Simulation summary

| crystal | space group | system | method | result |
|---|---|---|---|---|
| In₂Y₆O | Fm-3m | - | DFT-r2SCAN | incompressibility 65 GPa |
| Pb₆O₁₀B₃F | Pbcm | - | DFT-r2SCAN | hole effective mass along c 1.3 m0; a-axis hole mass mh,a 4.9 m0; b-axis hole mass mh,b 41 m0 |
| In₃CuAg₁₂ | P4/mmm | - | DFT-PBEsol | DOS within ~0.4 eV of EF 0.295 states/eV per atom |
| MnK₂P₂S₆ | P2₁/c | (011)-oriented surface, top layer KS₂, then K, from the bulk band edges | r2SCAN+rVV10 | VBM depth below vacuum 4.94 eV |
| Pa₂MgK₂Se₆ | C2/m | - | r2SCAN+rVV10 shifted to the HSE06 gap | computed absorption threshold measured from the band-gap energy 0.02 eV; E_onset (direct absorption, α = 10/μm) 4.32 eV; direct absorption coefficient at 589 nm 0.00 per μm; limiting efficiency of a 0.5-micrometre-thick solar cell based on the direct absorption spectrum 13.2 % |
| Heusler Pd₂LiGe | - | - | DFT-r2SCAN | occupation n_4d per Pd atom 9.4; centre of gravity of the occupied Pd 4d states with respect to the Fermi energy -3.49 eV; occupation n_4s per Ge atom 1.4; centre of gravity of the occupied Ge 4s states with respect to the Fermi energy -9.54 eV; occupation n_4p per Ge atom 3.0; centre of gravity of the occupied Ge 4p states with respect to the Fermi energy -4.01 eV |
| Mn₄Si₅O₁₅ | P-1 | - | r2SCAN+U | cell volume per atom 11.6 A^3/atom |
| SnAgSbS₄ | Imma | - | HSE06 with spin–orbit coupling | σa/τ (undoped, 300 K) 0.00070 ×10¹⁸ per Ω m s; σa/τ (undoped, 600 K) 0.12 ×10¹⁸ per Ω m s; σa/τ (undoped, 900 K) 0.84 ×10¹⁸ per Ω m s; intrinsic σ/τ along b at 300 K 0.00091 ×10¹⁸ per Ω m s; intrinsic σ/τ along b at 600 K 0.15 ×10¹⁸ per Ω m s; intrinsic σ/τ along b at 900 K 1.0 ×10¹⁸ per Ω m s |